DFT results

According to r2SCAN meta-GGA, CoPd4Ga5 in P4/mmm (remark: doubtful: it includes the strain energy of another functional's geometry) has a formation enthalpy of -0.5 eV atom⁻¹.
According to HSE06 hybrid DFT, monoclinic V2O4H in Pm, monoclinic has a max abs(m) in V atomic spheres of 1.49 μB.
At the r2SCAN meta-GGA level, A15 triniobium aluminide (no spin) shows an average volume per atom of 17 Å³/atom.
According to r2SCAN + spin-orbit coupling, electrons in AgInSeS in Cc (remark: The undoped crystal's own electrons and holes change the coefficient by 10 μV/K or more up to 10¹⁸ per cm³ at 900 K, and the second set's often at heavier doping and lower temperature too. Those values hang on the gap, and on giving electrons and holes the same relaxation time. r2SCAN usually makes a gap too narrow. HSE06 gives these bands a gap of 1.22 eV) has a S at carrier concentration 1e+18 cm⁻³ and T = 300 K of -214 μV K⁻¹, a S at carrier concentration 1e+19 cm⁻³ and T = 300 K of -74 μV K⁻¹ and a S at carrier concentration 1e+20 cm⁻³ and T = 300 K of -23 μV K⁻¹.
According to HSE06 hybrid DFT, a monoclinic V2Mg2CuO8(001) slab in P21/c, monoclinic (top layer O (out of VO), then O, V (out of VO) and Mg, from the bulk band edges) has a valence band maximum below the vacuum level of 9.2 eV.
At the r2SCAN meta-GGA level, rhombohedral ZnCu4P10 in R3m, rhombohedral shows a formation enthalpy of -0.1 eV atom⁻¹.
At the r2SCAN+rVV10 shifted to the HSE06 gap level, CuRe2(NH3)4O8 in P-1 shows a refractive index for 589 nm light polarised at an angle of 27° to the b-axis of 1.80, a RI at 589 nm (vibration direction 19° from a) of 1.82 and a n(589 nm) at 27° from c of 1.83.
At the r2SCAN+rVV10 level, monoclinic CdAg2SiTe3S in Cm, monoclinic (at 300 K) shows a phonon frequency below which 50% of the heat is carried of 19 1/cm and a phonon frequency below which 90% of the heat is carried of 74 1/cm.
According to r2SCAN+rVV10, tetragonal YbCa2AsCl3 in P4/mmm, tetragonal has a mean Bader atomic volume of calcium of 13.6 Å³, a mean Bader atomic volume of ytterbium of 17.0 Å³, a mean Bader atomic volume of arsenic of 38.8 Å³ and a mean Bader atomic volume of chlorine of 33.2 Å³.
According to r2SCAN+U, SrVF6 in P-1 has a rigidity modulus of 22.5 GPa, a modulus of elasticity of 58.7 GPa, a negative ratio of transverse to axial strain of 0.30, a density ρ of 4.19 g/cm³, a K of 49.5 GPa and a universal anisotropy factor AU of 1.1.
According to r2SCAN+rVV10, amorphous Hf70Sc18Al12 oxynitride with 50% N (remark: a learned potential made the glass) has an electronic dielectric constant of 5.78 and a static dielectric constant of 25.6.
At the HSE06 hybrid DFT level, Sr on La's site next to a vacancy of La in hexagonal La2O3 in P-3m1 shows an Eb for Sr_{La}^{-} + V_{La}^{3-} -> (Sr_{La}-V_{La})^{4-} (energy cost of separating the pair) of -0.32 eV.